crystal; space group; system; functional; total energy referenced to the ferromagnetically initialised calculation [meV per V atom]
tetragonal VCa2O4; I-42d; NSP calculation; DFT-r2SCAN; 480.6